DFT results

PET-MAD-S 1.6 (machine-learned potential) predicts that GaAl3N4 (Amm2) has a direction-averaged lattice contribution to the thermal conductivity at 300 K of 124.3 W/m-K and an isotopically pure lattice thermal conductivity κ_pure at 300 K, averaged over x, y and z of 130.2 W/m-K.
DFT (r2SCAN) gives Ga3P2Sb (I-4m2, tetragonal) (+0.8% biaxial strain in the (001) plane) a direction-averaged lattice contribution to the thermal conductivity at 300 K of 27.52 W/m-K, a κL perpendicular to c at 300 K of 31.41 W/m-K and an isotopically pure lattice thermal conductivity κ_pure at 300 K, averaged over x, y and z of 28.55 W/m-K.